Calculated properties

Ti4CuGe (space group I422, No. 97) by DFT (r2SCAN) → cell volume 191.8 Å³, number of atoms in the cell 12, volume per atom 15.98 Å³
ScAlBN3 (space group P3m1) by DFT (LDA) → unit-cell volume 59.10 Å³, number of formula units Z 1, volume per atom 9.851 Å³
LaAlO3 (space group Cmcm, No. 63) by DFT (r2SCAN) → conventional cell volume (60 atoms) 888.6 Å³, volume per atom 14.81 Å³
PbHg3TeSe3 (space group Cm, No. 8) by DFT (LDA) → unit cell volume (Z = 2) 472.1 Å³, volume per atom 29.51 Å³
PbSn4S5 (space group R-3m, No. 166) by DFT (PBEsol) → cell volume (hexagonal axes, 30 atoms) 721.8 Å³
Hf2Zr2SnS10 (space group R-3m, No. 166) by DFT (PBEsol) → cell volume V (hexagonal axes) 899.2 Å³, number of atoms in the cell 45
MoInZn2 (space group P4/mmm, No. 123) by mBEEF → volume of the conventional unit cell (4 atoms) 68.21 Å³
Y2AgHg3 (space group Pmm2, No. 25) by r2SCAN+rVV10 → cell volume V 137.5 Å³, number of formula units Z 1
Al2V3S6 (space group P-31c, No. 163) by DFT (r2SCAN) → unit-cell volume (Z = 2) 366.1 Å³
Ti2CuAl (space group Pmmm, No. 47) by PET-OMat-S (machine-learned potential) → unit cell volume (Z = 1) 60.80 Å³, volume per atom 15.20 Å³
In2O (space group Pn-3m, No. 224) by DFT (PBEsol) → conventional cell volume 125.9 Å³, number of atoms in the cell 6
perovskite RbMnF3 (space group Pm-3m, No. 221) by CHGNet 0.3.0 (machine-learned potential) → volume of the unit cell 79.51 Å³, number of atoms in the cell 5
Co2Pd2Ni (space group R3m, No. 160) by PET-OMat-S (machine-learned potential) → cell volume V (hexagonal axes, 15 atoms) 192.2 Å³, volume per atom 12.81 Å³
K2NaAs (space group F-43m, No. 216) by DFT (PBEsol) → unit cell volume (Z = 4) 453.0 Å³
SnCd2STe2 (space group P-3m1, No. 164) by PET-OMat-S (machine-learned potential) → cell volume 163.4 Å³, number of atoms in the cell 6, volume per atom 27.23 Å³
MgCdZn2Te3S (space group Cm, No. 8) by PET-OMAD-S (machine-learned potential) → unit-cell volume 450.6 Å³, number of formula units Z 2
Y2O2Te (space group I4/mmm) by DFT (PBEsol) → cell volume (10 atoms) 185.2 Å³, volume per atom 18.52 Å³
Sc4InN5 (space group R-3m) by r2SCAN+rVV10 → volume of the conventional unit cell (hexagonal axes) 346.8 Å³, number of atoms in the cell 30
Ta4Ir5P5 (space group I-4) by DFT (PBEsol) → conventional cell volume (Z = 2) 493.8 Å³, volume per atom 17.64 Å³
Gd2Cu2Tl (space group Cmmm, No. 65) by DFT (r2SCAN) → unit-cell volume (10 atoms) 220.1 Å³
NbRu5Al4 (space group P4/mmm, No. 123) by DFT (PBEsol) → unit cell volume 137.1 Å³, number of atoms in the cell 10
Zn3Al3Ga2 (space group R-3m, No. 166) by hybrid DFT (HSE06) (remark: doubtful: it relaxed to a cell whose proportions differ from the given one's by over 8%) → volume of the unit cell (hexagonal axes) 389.1 Å³, number of atoms in the cell 24, volume per atom 16.21 Å³
RbMgWN3 (space group Cmcm, No. 63) by r2SCAN+rVV10 → unit cell volume (Z = 4) 336.5 Å³
MgSn(CO3)2 (space group R-3) by DFT (r2SCAN) → volume of the conventional unit cell (hexagonal axes) 342.3 Å³, number of formula units Z 3, volume per atom 11.41 Å³